First-principles data

amorphous In41Sn40Ga19 oxide by r2SCAN+rVV10 (remark: a learned potential made the glass) => ⟨Z*⟩ of Ga 3.02 e, ⟨Z*⟩ of In 3.33 e, ⟨Z*⟩ of O -2.09 e, ⟨Z*⟩ of Sn 4.04 e
non-crystalline 61.1HfO<sub>2</sub>-20.1Ta<sub>2</sub>O<sub>5</sub>-15.3Al<sub>2</sub>O<sub>3</sub>-3.5Sc<sub>2</sub>O<sub>3</sub> (mol%) by r2SCAN+rVV10 (remark: a learned potential made the glass) => ⟨Z*⟩ of Al 3.05 e, ⟨Z*⟩ of Hf 4.97 e, ⟨Z*⟩ of O -2.37 e, ⟨Z*⟩ of Sc 3.91 e, ⟨Z*⟩ of Ta 5.81 e